Computed values

Q: What does PBEsol give for VZrSi2O7 in C2?
A: The unit cell volume is 254.0 Å³ and the number of formula units Z is 2.

Task: estimate the SG4 result for Ir4Ta4CaBa3 in I4mm.
Answer: unit cell volume 615.1 Å³ and number of formula units Z 2

Q: What does HSE06 give for Sn2KRbO3 in R-3m?
A: The cell volume V (hexagonal axes, Z = 3) is 478.4 Å³ and the volume per atom is 22.78 Å³.

Task: estimate the r²SCAN result for CuYBaS3 in Cmcm.
Answer: conventional cell volume 555.6 Å³, number of formula units Z 4 and volume per atom 23.15 Å³

Q: What does PBEsol give for TaZrHf2Si4 in Pmm2?
A: The unit cell volume is 134.8 Å³ and the number of atoms in the cell is 8.

Task: estimate the PBEsol result for Zn2GdSi2 in I4/mmm.
Answer: unit-cell volume (Z = 2) 170.5 Å³

Task: estimate the r²SCAN result for InAuNi2 in F-43m.
Answer: unit-cell volume 235.3 Å³, number of formula units Z 4 and volume per atom 14.71 Å³

Task: estimate the BEEF-vdW result for Cu2La2O5 in P4_2/m.
Answer: unit cell volume (Z = 2) 253.4 Å³

Q: What does r²SCAN give for Sr4PBiSe in I4mm?
A: The unit cell volume (14 atoms) is 525.2 Å³.

Q: What does r²SCAN give for Zn2Au2Pd in R-3m?
A: The volume of the conventional unit cell (hexagonal axes, Z = 3) is 231.9 Å³.

Q: What does LDA give for cubic perovskite TaSrO3?
A: The volume of the conventional unit cell (Z = 1) is 63.06 Å³.

Task: estimate the r2SCAN+U result for FeGeF4 in Pmn2_1.
Answer: unit cell volume (Z = 2) 173.4 Å³

Task: estimate the MACE-MPA-0+D3(BJ) (machine-learned potential) result for Mg2YbSb2 in P-3m1.
Answer: conventional cell volume 137.4 Å³, number of formula units Z 1 and volume per atom 27.48 Å³

Q: What does r2SCAN+D3(BJ)-ATM give for IrScLiSb in F-43m?
A: The cell volume V is 261.1 Å³ and the number of atoms in the cell is 16.

Task: estimate the r²SCAN result for Zn3HgSSe3 in P3m1.
Answer: cell volume V 187.7 Å³ and number of formula units Z 1

Task: estimate the r²SCAN result for HfCa2O4 in Pbam.
Answer: unit cell volume (14 atoms) 183.5 Å³

Task: estimate the PBE result for Al2AgNaS4 in Pc.
Answer: unit cell volume (16 atoms) 362.9 Å³

Task: estimate the rVV10 result for eta-Hf3N2 in R-3m.
Answer: volume of the unit cell (hexagonal axes) 214.0 Å³, number of atoms in the cell 15 and volume per atom 14.27 Å³

Q: What does SevenNet-0 (machine-learned potential) give for zirconium silicate in P-42_1m?
A: The volume of the conventional unit cell (12 atoms) is 126.5 Å³.

Task: estimate the SevenNet-0 (machine-learned potential) result for perovskite mercury titanate in R-3c.
Answer: conventional cell volume (hexagonal axes) 355.4 Å³, number of formula units Z 6 and volume per atom 11.85 Å³

Task: estimate the PBEsol result for NiPdSi in P-62m.
Answer: cell volume V (Z = 3) 110.8 Å³

Task: estimate the r2SCAN+D4 result for P4OS3 in R3m.
Answer: unit cell volume (hexagonal axes) 538.6 Å³ and number of atoms in the cell 24

Task: estimate the PET-OMAD-S (machine-learned potential) result for Ga4P3N in Amm2.
Answer: cell volume (Z = 2) 283.0 Å³

Q: What does PBEsol give for V2NbTa3N3 in P1?
A: The cell volume V is 110.1 Å³, the number of formula units Z is 1 and the volume per atom is 12.24 Å³.

Task: estimate the LDA result for GaAl3N2Bi2 in Cmm2.
Answer: unit-cell volume 305.7 Å³ and number of formula units Z 2

Q: What does MACE-MPA-0 (machine-learned potential) give for antiperovskite SnYb3O?
A: The volume of the unit cell is 109.9 Å³, the number of atoms in the cell is 5 and the volume per atom is 21.99 Å³.

Task: estimate the PBE result for Nb2AlLuO8 in Cm.
Answer: unit cell volume 328.3 Å³, number of formula units Z 2 and volume per atom 13.68 Å³

Task: estimate the PBE+U result for Rb2K2Cr2O5 in P21/c.
Answer: unit-cell volume 412.9 Å³ and number of atoms in the cell 22

Q: What does r2SCAN+U give for BaCu3Sn4O12 in Im-3?
A: The unit-cell volume (Z = 2) is 464.8 Å³ and the volume per atom is 11.62 Å³.

Task: estimate the PBEsol result for V4Si3Ge in Pmmm.
Answer: volume of the unit cell 104.4 Å³ and number of atoms in the cell 8

Q: What does r²SCAN give for InMg3N in Pm-3m?
A: The unit cell volume (5 atoms) is 82.85 Å³.

Q: What does r²SCAN give for Ga5InNPSb4 in Pmm2?
A: The conventional cell volume (Z = 1) is 295.0 Å³.